Simulation summary

[r2SCAN] CaAu3In3 (space group Pmmn): calculated electronic band gap = 0.00 eV
[r²SCAN+rVV10] BiPt2Te2 (space group P63/mmc): distance between the nearest platinum and tellurium atoms = 2.69 Å, distance between the nearest bismuth and platinum atoms = 2.84 Å
[r²SCAN+SOC] NdZnAsO (space group P4/nmm), holes in the valence band (remark: The undoped crystal's own electrons and holes change the coefficient by 10 μV/K or more up to 10¹⁸ per cm³ at 900 K, and the second set's often at heavier doping and lower temperature too. Those values hang on the gap, and on giving electrons and holes the same relaxation time. r2SCAN usually makes a gap too narrow. In the DFT code and without spin-orbit coupling, HSE06 gives these bands a gap of 1.61 eV): thermoelectric power (TEP) at 900 K with doping of 1e+18 per cubic centimetre = 665 uV/K, thermoelectric power (TEP) at 900 K with doping of 1e+19 per cubic centimetre = 482 uV/K, thermoelectric power (TEP) at 900 K with doping of 1e+20 per cubic centimetre = 290 uV/K, thermoelectric power (TEP) at 900 K with doping of 1e+21 per cubic centimetre = 116 uV/K
[r²SCAN+rVV10 shifted to the HSE06 gap] Ba2Pb(OH)6 (space group R-3): E_onset (direct absorption, α = 1/μm) = 4.50 eV, calculated absorption onset relative to the band gap = 0.52 eV, E_onset (direct absorption, α = 10/μm) = 4.53 eV, α_dir(589 nm) = 0.00 per μm, theoretical maximum power conversion efficiency of a 0.5 μm thick solar cell from direct absorption = 0.0 %
[PBEsol] Cr3SiB4 (space group Pmmm): atomic volume = 8.2 Å³/atom
[r²SCAN+rVV10] P4/nmm LaOF(101) on P63/mmc Co(10-10) (remark: this method missed its lab check): out-of-plane static dielectric constant of the film material (bulk value) = 13.5, surface-normal component of the film material's bulk electronic dielectric tensor = 3.42
[PBEsol] Cu2GeTe3 (space group Imm2), ε_biax = +1% in the (010) plane: density of states N(E) averaged over approximately EF ± 0.2 eV = 0.193 states/eV per atom, strain-induced change in total energy = 1.774 meV/atom, mean in-plane stress (negative in compression) = 1.032 GPa
[r2SCAN] ZrRhPdCu (space group F-43m): N_4d(EF) of Zr in states/(eV·Zr atom) = 0.69, N_4d(EF) of Rh in states/(eV·Rh atom) = 0.32, N_4d(EF) of Pd in states/(eV·Pd atom) = 0.18, N_3d(EF) of Cu in states/(eV·Cu atom) = 0.085
[r2SCAN] LaRh3GaB (space group Cmcm): (ρλ)_max (worst transport axis) = 88.7 ×10⁻¹⁶ Ω m²
[r²SCAN+rVV10 shifted to the HSE06 gap] AuSbS2 (space group C2/c): refractive index at 589 nm at 21° to the c axis = 3.11, b-axis refractive index at 589 nm = 3.20, refractive index at 589 nm in a direction 21° from the a axis = 3.26
[LAK] CsIBr6 (space group C2/m) (remark: doubtful: it includes the strain energy of another functional's geometry): formation enthalpy = -0.76 eV per atom
[r2SCAN] MoFe2B4 (space group Immm): largest atomic magnetic moment = 1.92 μ_B, saturation magnetic polarisation Js = 0.00 T, abs(P(EF)) = 0.00 %, energy change from FM to the most stable non-FM ordering = -85 meV per magnetic atom
[r²SCAN+rVV10] Tb5SnTe5 (space group C2/m): atomic volume = 31.8 Å³/atom
[r2SCAN] PtAuGa4 (space group P4/mmm): reflectance at 450 nm = 49 %, reflectance at 550 nm = 57 %, reflectance at 633 nm = 72 %, reflectance at 650 nm = 74 %
[r2SCAN] LaGa2Al (space group C2/m): reflectance at 450 nm = 56 %, reflectance at 550 nm = 54 %, reflectance at 633 nm = 56 %, reflectance at 650 nm = 56 %
[PBEsol] Y4Pd3Ga16 (space group P4/mmm): crystal density = 7.24 g/cm3, energy above the convex hull of competing phases = 5 meV/atom, DOS(EF) = 0.24 per eV per atom
[r2SCAN] AlMo4S8 (space group F-43m), (1 0 0) facet, outermost layer 4 S, subsurface 2 Mo: surface energy averaged over both terminations = 0.47 J/m², azimuthally averaged mean surface stress (tensile > 0) = 0.9 N/m
[r²SCAN+rVV10 shifted to the HSE06 gap] C5H11NO (space group P21/c): RI (long-wavelength limit) = 1.56, electronic dielectric constant = 2.44, refractive index at 589 nm = 1.57, long-wavelength refractive-index anisotropy = 0.093, double refraction for 589 nm light = 0.099, Abbe value = 64
[r2SCAN] Ta4CoP (space group P4/mcc): electron-phonon coupling parameter λep = 0.38, share of the total EPC constant due to the three lowest-frequency phonon branches = 12 %, superconducting critical temperature Tc = 0.20 K, superconducting Tc from anisotropic theory = 0.17 K, McMillan Tc = 0.23 K, Tc (Allen-Dynes) = 0.23 K
[r2SCAN] Cs2HgGeTe4 (space group I-42m): r2SCAN band gap without spin-orbit coupling = 0.74 eV
[HSEsol] CsCl-type CoAl: calculated electronic band gap = 0.00 eV; vs lab value: band gap = 0 eV (metallic, no gap)
[r2SCAN] ScPt2Ga2 (space group P21/m): Ga 4p orbital occupancy per atom = 2.3, centre of gravity of the occupied Ga 4p states with respect to the Fermi energy = -3.72 eV
[r²SCAN with HSE06 band edges] CuBSe2 (space group Pna21), selenium-on-boron antisite: 0–0 transition energy for electron capture starting from charge state 0 = 1.76 eV, relaxation energy for electron capture in charge state 0 = 0.26 eV, average phonon energy ⟨ħω⟩ for electron trapping at a defect of charge 0 = 36 meV, classical CC-diagram barrier to nonradiative electron trapping by a defect of charge 0 = 2.16 eV, emission peak energy for radiative electron capture in charge state 0 = 1.50 eV, emission FWHM at room temperature for electron capture in charge state 0 = 0.29 eV
[LDA] Ni4Cu4Zn (space group I4/mmm), (0 0 1) facet, d_slab = 7.1 Å (remark: doubtful: it includes the strain energy of another functional's geometry): specific surface energy = 2.37 J/m²
[r²SCAN+D3(BJ)] Hf2TaS3Se3 (space group R3), nanosheet, 1-layer slab: formation enthalpy = -1.38 eV per atom
[r²SCAN+rVV10] amorphous Si31As19Se37Te13 (remark: a learned potential made the glass): cv (harmonic, 500 K) = 0.348 kJ/(kg K), cv (harmonic, 600 K) = 0.353 kJ/(kg K)
[r2SCAN] Zr2TaRh (space group P4/mmm): unscreened Drude plasma energy = 4.75 eV, minimum unscreened plasma energy over polarizations = 3.36 eV, lowest bulk plasmon energy = 12.88 eV, LSPR quality factor −ε′/ε″ (λ = 633 nm) = 0.28, αs (opaque sample) = 36 %, visible transmittance T_vis at a film thickness of 10 nm = 25 %
[r²SCAN+rVV10 with HSE06 band edges] P63mc ZnO(10-10) on C2/m BaBiO3(20-1): barrier height for holes going from the film to the substrate = -1.54 eV, barrier height for electrons going from the substrate to the film = 0.40 eV
[PBEsol] RbSnH (space group P21/m): lowest zone-center optical phonon frequency (negative if imaginary) = 60.33 cm⁻¹
[PBEsol+SOC] Fe2Si (space group P-3m1), +2.25% shear strain between [0001] and [11-20]: density of states N(E) averaged over approximately EF ± 0.2 eV = 0.592 states/eV per atom, highest spin magnetic moment among all atomic sites = 2.513 μ_B, magnitude of the largest atomic orbital magnetic moment = 0.044 μ_B
[r²SCAN+rVV10] Ca2YAgSe4 (space group P2/m): mean on-site force constant Φii of Ag = 15 N/m, mean on-site force constant Φii of Ca = 81 N/m, mean on-site force constant Φii of Y = 108 N/m, mean on-site force constant Φii of Se = 87 N/m
[r2SCAN] Fe5Si3 (space group Cmmm): DOS at EF = 0.24 per eV per atom